DFT results

r²SCAN+rVV10 run on FrTl3Br8 (space group P-3m1) finished: energy above hull (E_hull) = 94 meV atom⁻¹, density = 4.15 g/cm3, formation energy E_f calculated with spin–orbit coupling (SOC) = -0.800 eV per atom
DFT (r2SCAN) run on Ce₃PuO₈ (space group Cmmm) finished: energy above hull (E_hull) = 4 meV atom⁻¹, crystal binding energy relative to isolated atoms = 6.84 eV per atom, density = 8.23 g/cm3, formation energy E_f calculated with spin–orbit coupling (SOC) = -3.694 eV per atom